Simulation summary

* RbNpSn2Br8 [P2/m]: r2SCAN+rVV10 unit-cell volume 440.9 Å³, number of atoms in the cell 12
* Sc4H7 [P-43m]: DFT-r2SCAN volume of the conventional unit cell 107.9 Å³, number of atoms in the cell 11, volume per atom 9.810 Å³
* hcp Sc [P63/mmc]: PBEsol+SOC conventional cell volume (2 atoms) 47.28 Å³, volume per atom 23.64 Å³
* NaScTi2O6 [Pmc21]: DFT-r2SCAN cell volume (20 atoms) 208.6 Å³